With r2SCAN+U, we obtain for Cu2Ti3O8 [C2/m] a unit cell volume of 284.7 Å³ and a number of formula units Z of 2.
With HSE06, we obtain for LiAgUF$_{8}$ [I$\bar{4}$m2] a unit cell volume of 339.1 Å³, a number of atoms in the cell of 22 and a volume per atom of 15.41 Å³.